Simulation summary

| compound | space group | system | observed | method | remark | result |
|---|---|---|---|---|---|---|
| Rb₂B₂Se₇ | C2/c | - | - | r2SCAN+rVV10 shifted to the HSE06 gap | - | refractive index in the long-wavelength limit 2.25; optical dielectric constant 5.05; refractive index at 589 nm 2.39; static electronic birefringence 0.413; Δn(589 nm) 0.545; constringence 10 |
| Cs₃PaSe₈ | I4̄2m | - | - | r2SCAN+rVV10 | - | mean atomic volume 35.5 Å³ per atom |
| PbSn₃Se₄ | Cmmm | - | - | HISS+SOC | - | calculated VBM–CBM gap 0.00 eV |
| La₃NiAlS₇ | P6₃ | - | - | r2SCAN shifted to the HSE06 gap | - | direct absorption edge (α = 1 μm⁻¹) 3.08 eV; calculated optical absorption onset relative to E_g 0.10 eV; direct absorption edge (α = 10 μm⁻¹) 3.15 eV; direct optical absorption coefficient α at λ = 589 nm 0.00 per μm; maximum theoretical PV efficiency for a 0.5-micrometer-thick absorber (direct absorption only) 3.3 % |
| Ta2NiAs | P21/m | - | - | r²SCAN | - | formation enthalpy -0.46 eV atom⁻¹ |
| K₂PuAs₂O₆ | C2/m | - | - | r2SCAN shifted to the HSE06 gap | - | direct absorption edge (α = 1 μm⁻¹) 3.21 eV; calculated optical absorption onset relative to E_g 0.37 eV; direct absorption edge (α = 10 μm⁻¹) 4.26 eV; direct optical absorption coefficient α at λ = 589 nm 0.00 per μm; maximum theoretical PV efficiency for a 0.5-micrometer-thick absorber (direct absorption only) 2.4 % |
| Pt(111) on top of TiO2-terminated cubic perovskite-type SrTiO₃(001) | - | - | - | r2SCAN+rVV10 | - | separation between the metal and substrate slabs 2.24 Å |
| Ga2Te3 | I41md | on the lattice of Al2Te3 | unstrained Ga2Te3 (α, cubic, F-43m): electron mass 0.39 m_e | LDA | - | conduction-band effective mass 0.33 m_0 |
| CaCoN | P42/mmc | - | - | r²SCAN | - | mean Bader effective charge Q_B of Ca 1.43 e; mean Bader effective charge Q_B of Co 0.17 e; mean Bader effective charge Q_B of N -1.60 e |
| HfGeSi₂O₈ | Immm | - | - | r²SCAN | without LO-TO splitting | highest optical phonon frequency at Γ 938 1/cm |
| Y2RhGe2 | P4/mbm | - | - | r²SCAN | - | reflectivity for light of wavelength 450 nm 46 %; reflectivity for light of wavelength 550 nm 45 %; reflectivity for light of wavelength 633 nm 47 %; reflectivity for light of wavelength 650 nm 47 % |
| BN | - | Al migration by the interstitial mechanism, hexagonal, charge +3 | - | HSE | this method missed its lab check | migration energy barrier E_m within the (0 0 1) plane 0.62 eV |